Computed values

Hg₂BeTe₃ [Cmc2₁, No. 36]; r²SCAN (remark: signs depend on the cell's orientation); second harmonic generation (SHG) coefficient d33 160 pm/V; second harmonic generation (SHG) coefficient d32 -80.0 pm/V; second harmonic generation (SHG) coefficient d31 -70.0 pm/V
Cs2TeO3 [P321]; r²SCAN (remark: signs depend on the cell's orientation); second harmonic generation (SHG) coefficient d11 1.63 pm/V
NH4AgMoS4 [I-4]; r²SCAN (remark: signs depend on the cell's orientation); second harmonic generation (SHG) coefficient d14 -33.5 pm/V; second harmonic generation (SHG) coefficient d31 -7.47 pm/V
Li2ZnSnS4 [Pc]; r²SCAN (remark: signs depend on the cell's orientation); second harmonic generation (SHG) coefficient d11 -12.4 pm/V; second harmonic generation (SHG) coefficient d12 5.77 pm/V; second harmonic generation (SHG) coefficient d13 4.29 pm/V; second harmonic generation (SHG) coefficient d32 2.90 pm/V; second harmonic generation (SHG) coefficient d31 -2.37 pm/V; second harmonic generation (SHG) coefficient d33 -0.18 pm/V